DFT results

r²SCAN gives CdPdAu6 [I4/mmm] a unit cell volume of 278.2 Å³ and a number of formula units Z of 2.

MACE-MPA-0 (machine-learned potential) predicts that rhombohedral Co2Cu2Ni3 [R3m] has a unit cell volume (hexagonal axes, Z = 3) of 234.9 Å³.